{"compound": "Ag3AlF6", "space_group": "P21/c", "method": "r²SCAN", "number of electrons in occupied 4d states per Ag atom": 10, "band center ε_4d − E_VBM of occupied Ag states [eV]": -0.72, "number of electrons in occupied 3p states per Al atom": 0.5, "band center ε_3p − E_VBM of occupied Al states [eV]": -5.15, "number of electrons in occupied 2p states per F atom": 5.7, "band center ε_2p − E_VBM of occupied F states [eV]": -4.02}
{"compound": "triclinic C₁₁H₁₀ClN₃O", "space_group": "P-1", "method": "r2SCAN+rVV10", "number of electrons in occupied 2p states per N atom": 3.1, "band center ε_2p − E_VBM of occupied N states [eV]": -4.40, "number of electrons in occupied 3p states per Cl atom": 5.1, "band center ε_3p − E_VBM of occupied Cl states [eV]": -2.86}
{"compound": "Cs4PaO2(CO3)3", "space_group": "C2/c", "method": "r²SCAN", "number of electrons in occupied 5p states per Cs atom": 5.9, "band center ε_5p − E_VBM of occupied Cs states [eV]": -6.26, "number of electrons in occupied 6d states per Pa atom": 1.7, "band center ε_6d − E_VBM of occupied Pa states [eV]": -3.30, "number of electrons in occupied 5f states per Pa atom": 1.6, "band center ε_5f − E_VBM of occupied Pa states [eV]": -1.62}
{"compound": "cubic HfRhPdAl", "space_group": "F-43m", "method": "r²SCAN", "number of electrons in occupied 3p states per Al atom": 2.3, "normalized first moment of the occupied Al 3p projected density of states about E_F [eV]": -3.58}
{"compound": "triclinic MnV(P₂O₇)₂", "space_group": "P1", "method": "r2SCAN+U", "number of electrons in occupied 3d states per Mn atom": 4.8, "band center ε_3d − E_VBM of occupied Mn states [eV]": -3.51, "number of electrons in occupied 3d states per V atom": 2.8, "band center ε_3d − E_VBM of occupied V states [eV]": -5.14, "number of electrons in occupied 3p states per P atom": 1.1, "band center ε_3p − E_VBM of occupied P states [eV]": -6.12}
{"compound": "cubic Mg₆MnSe₈", "space_group": "Fm-3m", "method": "r²SCAN", "number of electrons in occupied 3d states per Mn atom": 5.3, "band center ε_3d − E_VBM of occupied Mn states [eV]": -3.13, "number of electrons in occupied 4p states per Se atom": 5.2, "band center ε_4p − E_VBM of occupied Se states [eV]": -2.26}
{"compound": "rhombohedral ThOBr", "space_group": "R-3m", "method": "r2SCAN+rVV10", "number of electrons in occupied 4p states per Br atom": 5.3, "band center ε_4p − E_VBM of occupied Br states [eV]": -5.00}
{"compound": "monoclinic MnPd₈Te₂", "space_group": "C2/m", "method": "r²SCAN", "number of electrons in occupied 5p states per Te atom": 3.9, "normalized first moment of the occupied Te 5p projected density of states about E_F [eV]": -4.79}
{"compound": "hexagonal WMoRu₆", "space_group": "P-6m2", "method": "r²SCAN", "number of electrons in occupied 5d states per W atom": 4.8, "normalized first moment of the occupied W 5d projected density of states about E_F [eV]": -2.89, "number of electrons in occupied 4d states per Mo atom": 5.1, "normalized first moment of the occupied Mo 4d projected density of states about E_F [eV]": -2.75, "number of electrons in occupied 4d states per Ru atom": 7.2, "normalized first moment of the occupied Ru 4d projected density of states about E_F [eV]": -2.85}
{"compound": "monoclinic Li₃RhNp₂Se₆", "space_group": "C2/m", "method": "r²SCAN", "number of electrons in occupied 4d states per Rh atom": 8.0, "band center ε_4d − E_VBM of occupied Rh states [eV]": -2.75, "number of electrons in occupied 6d states per Np atom": 2.0, "number of electrons in occupied 5f states per Np atom": 4.2, "band center ε_5f − E_VBM of occupied Np states [eV]": -0.70, "number of electrons in occupied 4p states per Se atom": 4.7}
{"compound": "monoclinic Hf₂Cr₃Mn", "space_group": "C2/m", "method": "r²SCAN", "number of electrons in occupied 5d states per Hf atom": 3.1, "normalized first moment of the occupied Hf 5d projected density of states about E_F [eV]": -1.83, "number of electrons in occupied 3d states per Cr atom": 5.1, "normalized first moment of the occupied Cr 3d projected density of states about E_F [eV]": -1.94, "number of electrons in occupied 3d states per Mn atom": 5.7, "normalized first moment of the occupied Mn 3d projected density of states about E_F [eV]": -2.55}
{"compound": "Ga2BiAs", "space_group": "P-4m2", "method": "r2SCAN+rVV10", "number of electrons in occupied 4s states per Ga atom": 1.1, "normalized first moment of the occupied Ga 4s projected density of states about E_F [eV]": -7.04, "number of electrons in occupied 4p states per Ga atom": 1.9, "number of electrons in occupied 6s states per Bi atom": 1.5, "normalized first moment of the occupied Bi 6s projected density of states about E_F [eV]": -11.27, "number of electrons in occupied 6p states per Bi atom": 3.3}
{"compound": "PmZn3P3", "space_group": "P63/mmc", "method": "r²SCAN", "number of electrons in occupied 5d states per Pm atom": 2.1, "number of electrons in occupied 3d states per Zn atom": 10, "band center ε_3d − E_VBM of occupied Zn states [eV]": -7.46, "number of electrons in occupied 3p states per P atom": 4.5, "band center ε_3p − E_VBM of occupied P states [eV]": -3.08}
{"compound": "orthorhombic Pr₁₁Ni₄In₉", "space_group": "Cmmm", "method": "r²SCAN", "number of electrons in occupied 5p states per In atom": 2.1, "normalized first moment of the occupied In 5p projected density of states about E_F [eV]": -1.78}
{"compound": "monoclinic beryllium diphosphide (BeP₂)", "space_group": "C2/c", "method": "r²SCAN", "number of electrons in occupied 3p states per P atom": 3.4, "band center ε_3p − E_VBM of occupied P states [eV]": -3.99}
{"compound": "tetragonal SrPd₄Si₄", "space_group": "I4/m", "method": "r²SCAN", "number of electrons in occupied 4d states per Pd atom": 9.3, "normalized first moment of the occupied Pd 4d projected density of states about E_F [eV]": -4.66, "number of electrons in occupied 3p states per Si atom": 2.9, "normalized first moment of the occupied Si 3p projected density of states about E_F [eV]": -4.54}